Computed values

r²SCAN gives Ba4Sr5 [I4/mmm] a ρ of 2.95 g cm⁻³. r²SCAN+rVV10 predicts that C₁₄H₁₄N₂S₃ [P1̄, triclinic] has a ρ of 1.48 g cm⁻³.